Calculated properties

BaO6Ru2 (P-31m) (double counting: following, kelvin: 600) was studied in r2SCAN+DMFT at 600 K, where its magnetic ions' share of the states at the poorer edge of the gap by DMFT, taken as 0 if there is no gap or a wide band sets it equals 0.00 %. Within r2SCAN+DMFT at 600 K with a fixed double counting, Co3Ga4Ru (Pmmm) is found to have a magnetic ions' share of the states at the poorer edge of the gap by DMFT, taken as 0 if there is no gap or a wide band sets it of 0.00 %.